DFT results

formula	space group	experiment	method	result
TlTcO$_{4}$	P2$_{1}$3, #198	-	r2SCAN+rVV10	crystallographic density D$_{x}$ 5.79 g/cm^3; decomposition energy ΔE$_{d}$ (compound minus competing phases) 18 meV atom⁻¹; atomization energy per atom 4.85 eV atom⁻¹
K$_{2}$NaVO$_{4}$	C2/m, #12	-	r2SCAN	crystallographic density D$_{x}$ 2.80 g/cm^3; decomposition energy ΔE$_{d}$ (compound minus competing phases) -24 meV atom⁻¹; atomization energy per atom 4.73 eV atom⁻¹
K2Mn3S4	P2/c	K2Mn3S4 (orthorhombic): density = 2.83 g/cm³ (single crystal, X-ray)	r2SCAN	crystallographic density D$_{x}$ 2.92 g/cm^3; decomposition energy ΔE$_{d}$ (compound minus competing phases) -48 meV atom⁻¹; atomization energy per atom 3.88 eV atom⁻¹
InBP$_{2}$	R-3m, #166	-	PBEsol	crystallographic density D$_{x}$ 5.094 g/cm^3; mean distance to the closest neighbouring atom 2.364 Å; a 3.093 Å; unit-cell parameter c 22.14 Å; B-site bond length averaged over the 6 nearest neighbours 2.121 Å